Simulation summary

| crystal | symmetry | theory | result |
|---|---|---|---|
| GdCo2Si2 | I4/mmm | r²SCAN | interband ε2 (0.5 eV) 60; interband ε2 (0.75 eV) 50; interband ε2 (1 eV) 32; interband ε2 (1.25 eV) 24; interband ε2 (1.5 eV) 17; interband ε2 (2 eV) 14 |
| EuAgP | P6_3/mmc | r²SCAN | interband ε2 (3 eV) 16; interband ε2 (5 eV) 8.2 |
| ScRuRhAl | Pmmm | r²SCAN | interband ε2 (0.5 eV) 48; interband ε2 (0.75 eV) 25; interband ε2 (1 eV) 14; interband ε2 (1.25 eV) 13; interband ε2 (1.5 eV) 10; interband ε2 (2 eV) 15 |
| Hf2RhGe2 | P4/mbm | r²SCAN | interband ε2 (3 eV) 18; interband ε2 (5 eV) 11 |